First-principles data

1. O5OsSr (space group Cc, #9): r2SCAN electron mass (at 17° from the normal to the bc plane) 1.4 m_e, electron mass (along b) 3.2 m_e, electron mass (at 17° from c) 5.4 m_e
2. C16H12Te2 (space group P21/c): HSE06+D3 density 2.063 g/cm³, mean distance to the nearest neighbour 1.213 Å, lattice constant a 14.30 Å, lattice constant b 7.196 Å, lattice constant c 18.99 Å, β of the conventional cell 130.8 °
3. trigonal SrGeTeO6 (0001) covered by α2-Ti3Al (0001): r2SCAN+rVV10 shortest distance across 3.03 Å, interface dipole 1.33 eV
4. Au3SnP7 (space group P21/m), interstitial H: the study of a defect (r2SCAN, against HSE06's band edges) defect's formation energy in mid-gap, under the growth that favours it 1.53 eV
5. CaCuNi2 (space group R3m, #160): r2SCAN states at the Fermi level 0.51 per eV per atom
6. Mg2HgZnS4 (space group I-42m): r2SCAN static dielectric constant 9.3
7. CoMn6Ni3 (space group P4mm, #99): MEAM (force field) (remark: without LO-TO splitting) highest zone-center phonon frequency 266 cm-1
8. In2S5Zn2 (space group R3m, #160), temp. 300 K: r2SCAN+rVV10 cubic forces at classical thermal displacements percent of harmonic 20, four phonon percent of heat carrying phonons scattering 14, tunnelling percent of conductivity 4
9. Bi2K2Pd (space group Cmcm, #63): r2SCAN+rVV10 bulk over shear modulus 1.87, longitudinal sound speed 2.38 km/s, transverse sound speed 1.33 km/s, mean sound speed 1.48 km/s, Debye temperature 137 K, minimum lattice thermal conductivity 0.27 W/(m K)
10. LaMgY4 (space group P4/mmm, #123): r2SCAN (remark: metallic, and in good metals electrons carry most of the heat) bulk over shear modulus 1.46, longitudinal sound speed 4.06 km/s, transverse sound speed 2.43 km/s, mean sound speed 2.69 km/s, Debye temperature 251 K, minimum lattice thermal conductivity 0.49 W/(m K)
11. double perovskite Ba2LiO6Re (space group Fm-3m, #225): r2SCAN density 6.99 g/cm³, energy above competing phases -89 meV/atom, cohesive energy 5.62 eV/atom
12. FePdNi4 (space group C2/m), (110) surface, 12.8 Å film: r2SCAN work function 4.49 eV